Q: What does r²SCAN give for La₅C₂Cl₉ (P-1, No. 2)?
A: The bulk over shear modulus is 2.13, the longitudinal sound speed is 3.78 km/s, the transverse sound speed is 2.03 km/s, the mean sound speed is 2.27 km/s, the Debye temperature is 231 K and the minimum lattice thermal conductivity is 0.51 W/(m K).

Q: What does r²SCAN give for Ca₆W₂N₆O (R-3, No. 148) (6 GPa)?
A: The volume is 15.3 Å³/atom.